Calculated properties

Fe3Al2Ge3 in P-1 was studied in DFT (LDA), where its volume of the unit cell (16 atoms) equals 201.4 Å³.
Ta3Zn in P4/mmm was studied in DFT (r2SCAN), where its volume of the unit cell equals 67.88 Å³ and its number of formula units Z equals 1.